r2SCAN+rVV10 run on scandium gallium aluminum nitride ScGa2AlN4 (Pm, #6), at 2 GPa (remark: doubtful) finished: directionally averaged hole effective mass (harmonic mean) = 0.655 m_0
r2SCAN+rVV10 run on potassium bismuth selenide K3BiSe3 (P213, #198), 300 K finished: median mean free path Λ of thermal energy carriers = 16 nm, median group speed of heat-conducting phonon modes = 1.3 km s⁻¹, median τ of heat-carrying phonons = 11 ps